Computed values

Crystal	Space group	Case	Theory	Bulk modulus B0 [GPa]
HfPdSi	Pnma	-	DFT-PBEsol	186
AlIn3Sb2Te6	C2/m	-	SevenNet-0 (machine-learned potential)	30
InLi2Cl3	Immm	-	DFT-PBEsol	29
WTa2N3	R32	-	DFT-PBEsol	379
Ti5WZn4	P4/mmm	-	DFT-r2SCAN	127
Pt5Pd6Mn	Cmmm	-	DFT-r2SCAN	211
Pd4Y2P3	I-4m2	-	DFT-r2SCAN	137
Al2NiSc	Cmcm	-	DFT-r2SCAN	114
PbV2P4O14	P-1	-	r2SCAN+U	79
Sc2GeS	P4/nmm	-	DFT-r2SCAN	87
Nb5Te4	I4/m	-	DFT-r2SCAN	82
Y2Ni4AuGe3	P-4m2	-	DFT-r2SCAN	134
Ru4Al13	C2/m	-	DFT-r2SCAN	148
TiNiPt2Al2	Amm2	-	PET-OMat-S (machine-learned potential)	167
GaMoVC	P6_3mc	-	DFT-r2SCAN	198
ZrRhIrPt	Pmmm	-	DFT-r2SCAN	256
α-titanium nitride bromide	-	-	r2SCAN+D4	45
Al6ZrSc5	Immm	-	DFT-r2SCAN	86
Ga7P4N3	R3m	-	PET-OMat-S (machine-learned potential)	91
KZnP	P63/mmc	-	DFT-r2SCAN	42
BaTeS3	Pnma	-	r2SCAN+rVV10	31
Ti2NbAl5	I4/mmm	-	DFT-r2SCAN	127
Zn2Cd2SeS3	C2	-	DFT (LDA)	72
MnK2Br4	I4/mmm	in the unit cell of Rb2MnBr4	DFT-r2SCAN	14